First-principles data

LaAgPb in P-62m was studied in r2SCAN meta-GGA, where its net magnetic moment equals 0.00 μB/formula unit.